Simulation summary

Task: estimate the r2SCAN meta-GGA result for Cr2O3 (R-3c).
Answer: crystal cohesive energy 5.52 eV atom⁻¹
In experiments on Cr2O3 (R-3c), the cohesive energy is 5.56 eV per atom.